{"compound": "Ag2Zn4Ga5", "space_group": "C2/m", "method": "r²SCAN", "cell volume (Z = 2) [Å³]": 372.5}
{"compound": "ScNaO2", "space_group": "R-3m", "method": "r²SCAN", "cell volume (hexagonal axes) [Å³]": 169.4, "number of formula units Z": 3, "volume per atom [Å³]": 14.12}
{"compound": "BN", "space_group": "P-6m2", "method": "LDA", "cell volume [Å³]": 34.00, "number of formula units Z": 2, "volume per atom [Å³]": 8.500}
{"compound": "Cd4Ca4SiGe3", "space_group": "I4mm", "method": "HSE06", "cell volume [Å³]": 573.2, "number of formula units Z": 2}
{"compound": "Al4InSb5", "space_group": "Imm2", "method": "r²SCAN", "cell volume [Å³]": 610.0, "number of atoms in the cell": 20}
{"compound": "AlIn2PN4", "space_group": "Pm", "method": "PET-MAD-S 1.6 (machine-learned potential)", "cell volume (Z = 1) [Å³]": 111.1}
{"compound": "Al23GaCa16O52", "space_group": "I-4", "method": "r²SCAN", "cell volume [Å³]": 2727, "number of formula units Z": 2}
{"compound": "PbAuYMg", "space_group": "F-43m", "method": "SevenNet-0 (machine-learned potential)", "cell volume [Å³]": 378.9, "number of formula units Z": 4}
{"compound": "NiOsY2Ge4", "space_group": "Pm", "method": "PET-OMat-S (machine-learned potential)", "cell volume (8 atoms) [Å³]": 152.1}
{"compound": "Li2H4O2BrI", "space_group": "Pmm2", "method": "r²SCAN", "cell volume (10 atoms) [Å³]": 142.3}
{"compound": "CdPb5Se6", "space_group": "C2/m", "method": "r²SCAN", "cell volume (24 atoms) [Å³]": 682.1}
{"compound": "Si2N3H", "space_group": "Cmc21", "method": "r2SCAN+rVV10", "cell volume [Å³]": 237.1, "number of atoms in the cell": 24}
{"compound": "ZnMg3Ge4O12", "space_group": "C2", "method": "rigid-ion Morse (force field)", "cell volume [Å³]": 457.6, "number of atoms in the cell": 40}
{"compound": "Pd2RhTe4", "space_group": "C2/m", "method": "r²SCAN", "cell volume (14 atoms) [Å³]": 320.7}
{"compound": "AgLuSe2", "space_group": "R-3m", "method": "r²SCAN", "cell volume (hexagonal axes, 12 atoms) [Å³]": 280.3}
{"compound": "IrLiRb2Cl6", "space_group": "I4/m", "method": "r²SCAN", "remark": "doubtful", "cell volume (Z = 2) [Å³]": 487.0}